Q: What does HSE give for PdAgO2 [P2/m]?
A: The volume of the unit cell (8 atoms) is 105.5 Å³.